Calculated properties

Within r²SCAN, a (10-11) slab of AuAg₃S₂ (R32) (terminated by Ag over S, from the bulk band edges) is found to have a surface ionisation energy of 5.8 eV.

Al on Si's site in Mg2SnSiP4 (I-4) was studied in r2SCAN with HSE06 band edges (remark: further charges may be stable), where its acceptor ionization energy (0/-) equals 0.38 eV and its transition level ε(0/-) measured down from the CBM equals 1.96 eV.

Within PBEsol, GeNb3C3Sn (R3m) is found to have a ΔE_f of 0.4 eV per atom.

Within r²SCAN, MgCd3 (Pmmn) (on the lattice of MgAg3) is found to have a mean density of states in a window of roughly ±0.2 eV centred on E_F of 0.187 states/eV per atom.

Mobile electrons in BaPdSe₂O₆ (C2/c) was studied in r2SCAN with spin–orbit coupling, where its thermopower at 600 K for a doping level of 1e+18 cm⁻³ equals -781 μV/K, its thermopower at 600 K for a doping level of 1e+19 cm⁻³ equals -583 μV/K, its thermopower at 600 K for a doping level of 1e+20 cm⁻³ equals -384 μV/K and its thermopower at 600 K for a doping level of 1e+21 cm⁻³ equals -180 μV/K.

CuAg₂SrF₆ (P2₁/c) was studied in r2SCAN+U, where its EFG tensor eigenvalue V_zz for Ag equals 5.43 ×10²¹ V/m², its η_Q(Ag) equals 0.63, its EFG tensor eigenvalue V_zz for Sr equals 4.66 ×10²¹ V/m², its η_Q(Sr) equals 0.50, its unsigned quadrupole coupling constant (QCC) of Sr equals 34.3 MHz and its highest Sr NQR frequency equals 5.61 MHz.

InFe₂Si (P4/mmm) (spin-unpolarized) was studied in HISS, where its calculated E_g equals 0.0 eV.

Ba₂KBr₅ (Immm) was studied in r2SCAN with spin–orbit coupling, where its VB spin splitting equals 0.00 meV, its valence-band linear Rashba/Dresselhaus spin-splitting coefficient equals 0.00 eV Å, its conduction band spin-splitting energy equals 0.00 meV and its linear spin-splitting coefficient of the conduction band equals 0.00 eV Å.

Within r²SCAN, Sc₂GeTe (R-3m) is found to have a calculated E_g of 0.0 eV.

As measured, LaCsSiS4 (orthorhombic) has a density of 3.659 g/cm³ (single crystal, calculated from X-ray cell). LaCsSiS₄ (P2₁/m) was studied in r2SCAN+rVV10, where its energy above the hull (EAH) equals 0.0 meV/atom, its E_coh per atom equals 4.91 eV per atom and its theoretical density equals 3.67 g/cm^3.

AuCaSr₃ (Cm) was studied in r²SCAN, where its spin contribution to the total magnetic moment with SOC equals 0.05 μB per formula unit.

Within r2SCAN+rVV10, TcCs₂Br₆ (Fm-3m) is found to have a MFA critical temperature T_c of 16 K, a Weiss temperature of -47 K, a spin-wave bandwidth of 5.4 meV and a maximum spin-wave velocity of 4.3 km s⁻¹.

Within r2SCAN+rVV10, a single phosphorus impurity atom in copper germanium telluride (Imm2) (remark: it replaces Te) is found to have an enthalpy of solution at saturation of 0.09 eV and a solute misfit volume of -21.6 Å³ per solute atom.

Within r2SCAN with spin–orbit coupling, holes in Cs2KAl3F12 (R-3m) (remark: The holes are so heavy that they may hop rather than move in bands, which the calculation assumes) is found to have a maximum power factor divided by relaxation time at 300 K of 10 ×10¹⁰ W/(m K² s), a maximum power factor divided by relaxation time at 600 K of 9.7 ×10¹⁰ W/(m K² s) and a maximum power factor divided by relaxation time at 900 K of 9.5 ×10¹⁰ W/(m K² s).

Within r²SCAN, the (100) surface of Gd3ZnO (Pm-3m) (ending in GdZn over Gd2O) is found to have an electron work function of 2.6 eV.

Ca3AlO4F (I4/mcm) was studied in SevenNet-l3i5 (machine-learned potential), where its lowest zone-center optical phonon frequency (negative if imaginary) equals -43.92 cm⁻¹.

Hg₂CuPtPd₂ (P4mm) was studied in r²SCAN, where its modulus of elasticity in shear equals 42 GPa and its elastic modulus (E) equals 115 GPa.

Within PBEsol, SnSc₅Se₄ (I4/m) is found to have a ΔE_f of -1.5 eV per atom.

Ga₄BaTe₇ (Pmn2₁) was studied in r2SCAN+rVV10, where its theoretical density equals 5.53 g/cm^3, its energy relative to competing phases equals 24 meV/atom and its E_coh per atom equals 3.34 eV per atom.

Within r²SCAN, HfTaAs₃O₁₂ (R3c) is found to have a theoretical density of 4.60 g/cm^3.

Within r²SCAN, Pd₉RhMg₂ (P4/mmm) is found to have a Pd–Pd nearest-neighbor distance of 2.75 Å, a minimum Rh–Pd interatomic distance of 2.75 Å and a minimum Mg–Pd interatomic distance of 2.76 Å.

Within HSE06, Ge₆SSe₃Te₂ (P3m1) (+1% (0001) biaxial strain) is found to have an electron band mass of 0.25 m_0.

LiRbN₂H₄S₂O₆ (P-1) was studied in r2SCAN with spin–orbit coupling, where its VB spin splitting equals 0.00 meV, its valence-band linear Rashba/Dresselhaus spin-splitting coefficient equals 0.00 eV Å, its conduction band spin-splitting energy equals 0.00 meV and its linear spin-splitting coefficient of the conduction band equals 0.00 eV Å.

Within r²SCAN, NaGd2OsO6 (P21/c) is found to have an average Bader charge of Na of 0.86 e, an average Bader charge of Gd of 2.17 e, an average Bader charge of Os of 2.29 e and an average Bader charge of O of -1.25 e.

CoNb₂B₂ (P4/mbm) was studied in r²SCAN, where its total magnetic moment per atom equals 0.4 μB per atom.

PtNiHf₆ (Pm-3) was studied in LDA, where its ΔE_f equals -0.3 eV per atom.

Within r²SCAN, Zr4NS5 (C2/m) is found to have an intraband plasma frequency of 2.50 eV, a v_F,rms of 4.18 ×10⁵ m/s, a ρ_0 × λ of 34.9 ×10⁻¹⁶ Ω m², a lowest plasma frequency ω_p of 1.28 eV, a maximum plasma energy ħω_p of 3.64 eV and a product of resistivity and electron mean free path along the most favourable axis of 17.1 ×10⁻¹⁶ Ω m².

HfZrFeRh (F-43m) was studied in r²SCAN, where its Rh 4d orbital occupancy per atom equals 8.2 and its rhodium 4d band centre (filled states only, Fermi level at zero) equals -3.44 eV.

Within r²SCAN, CdLiPO₄ (Pna2₁) is found to have a modulus of elasticity in shear of 35.2 GPa, an elastic modulus (E) of 91.7 GPa, a Poisson's ratio σ of 0.30, a theoretical density of 4.39 g/cm^3, a bulk modulus B of 76.9 GPa and an A_U of 0.22.

sodium calcium pyrophosphate (P-1) was studied in r²SCAN, where its average on-site force constant of Na equals 47 N/m, its average on-site force constant of Ca equals 141 N/m, its average on-site force constant of P equals 1033 N/m and its average on-site force constant of O equals 348 N/m.

Within r²SCAN, Y2CrZnC (P4/mmm) is found to have a Bader volume averaged over Y sites of 16.4 Å3, a Bader volume averaged over Cr sites of 18.5 Å3, a Bader volume averaged over Zn sites of 29.6 Å3 and a Bader volume averaged over C sites of 16.0 Å3.

Within r²SCAN, Hg₂Ba (Imma) (fixed BaIn₂ cell) (remark: doubtful) is found to have a lowest zone-center optical phonon frequency (negative if imaginary) of 13.17 cm⁻¹.